BaCa₃Ni (No. 31) by r2SCAN+rVV10 -> Im ε_inter at ħω = 0.5 eV 66, Im ε_inter at ħω = 0.75 eV 48, Im ε_inter at ħω = 1 eV 30, Im ε_inter at ħω = 1.25 eV 23, Im ε_inter at ħω = 1.5 eV 15, Im ε_inter at ħω = 2 eV 9.9
ZnBe3O4 (I-42m) by r2SCAN -> bulk modulus 202 GPa